Calculated properties

Within r2SCAN+rVV10, Rb₃SeS₂ (P6̄2m, no. 189) is found to have a conventional cell volume of 423.6 Å³ and a number of atoms in the cell of 12. In₂AlAsSb₂ (I4̄m2, no. 119) was studied in PBEsol, where its conventional cell volume (Z = 2) equals 367.6 Å³. Within PBEsol, NbPt₄Pd₂ (C2/m, no. 12) is found to have a conventional cell volume (Z = 2) of 210.8 Å³. Within PET-OMat-S (machine-learned potential), GaTaO4 (Cmc21) is found to have a conventional cell volume of 311.3 Å³ and a number of atoms in the cell of 24. SrCd₂As₂ (P3̄m1, no. 164) was studied in PBEsol, where its conventional cell volume (Z = 1) equals 125.3 Å³ and its volume per atom equals 25.07 Å³. Within r2SCAN, NaLiGeF₆ (P312, no. 149) is found to have a conventional cell volume of 106.4 Å³ and a number of atoms in the cell of 9. aluminum monotelluride (Fm3̄m, no. 225) was studied in vdW-DF-cx, where its conventional cell volume (Z = 4) equals 202.4 Å³. tantalum phosphide (I4₁md, no. 109) was studied in PET-OMat-S (machine-learned potential), where its conventional cell volume (8 atoms) equals 127.4 Å³ and its volume per atom equals 15.93 Å³. Within EAM (force field), TiAl2 (Cmmm) is found to have a conventional cell volume (12 atoms) of 205.5 Å³. Within PBEsol, Na₆SbBi (P6̄m2, no. 187) is found to have a conventional cell volume (Z = 1) of 237.0 Å³. Within r2SCANh, Cs2GeIF5 (R32) is found to have a conventional cell volume (hexagonal axes) of 743.0 Å³ and a number of atoms in the cell of 27. Ni₂Pd₂Pt₂Si₃ (Amm2, no. 38) was studied in SevenNet-l3i5 (machine-learned potential) (remark: doubtful: it relaxed to a cell whose proportions differ from the given one's by over 8%), where its conventional cell volume equals 249.7 Å³, its number of atoms in the cell equals 18 and its volume per atom equals 13.87 Å³. Within PET-OMat-S (machine-learned potential), CaLuCo₂Ge₂ (C2/m, no. 12) is found to have a conventional cell volume of 219.6 Å³ and a number of formula units Z of 2. Within r2SCAN, europium orthovanadate (I4₁/amd, no. 141) is found to have a conventional cell volume (Z = 4) of 334.1 Å³ and a volume per atom of 13.92 Å³. Within r2SCAN, wurtzite cadmium sulfide (P6₃mc, no. 186) is found to have a conventional cell volume of 101.6 Å³, a number of atoms in the cell of 4 and a volume per atom of 25.40 Å³. Within MEAM (force field), C₅Si₇ (P3m1, no. 156) is found to have a conventional cell volume (12 atoms) of 140.9 Å³ and a volume per atom of 11.74 Å³. Within PET-MAD-S 1.6 (machine-learned potential), Ag₃Sn (Pmm2, no. 25) is found to have a conventional cell volume (Z = 1) of 76.01 Å³ and a volume per atom of 19.00 Å³. Pb₄SeS₃ (Pm3̄m, no. 221) was studied in PBEsol, where its conventional cell volume equals 211.3 Å³, its number of atoms in the cell equals 8 and its volume per atom equals 26.41 Å³. Within PBE0, CsTaO3 (Pbcm) is found to have a conventional cell volume (20 atoms) of 434.6 Å³. Ho₂PoS₂ (Immm, no. 71) was studied in HSE06+D3, where its conventional cell volume (10 atoms) equals 290.3 Å³ and its volume per atom equals 29.03 Å³. barium disilicate (C2/m, no. 12) was studied in PBE, where its conventional cell volume equals 563.1 Å³ and its number of formula units Z equals 6. Mo₄SeS₂Te₅ (Cm, no. 8) was studied in rev-vdW-DF2, where its conventional cell volume equals 552.9 Å³ and its number of formula units Z equals 2. MgAuO₂ (C2/m, no. 12) was studied in HSE06, where its conventional cell volume (Z = 4) equals 194.0 Å³. Within optB86b-vdW, HfTiSi₂ (Cmmm, no. 65) is found to have a conventional cell volume of 128.0 Å³ and a number of formula units Z of 2.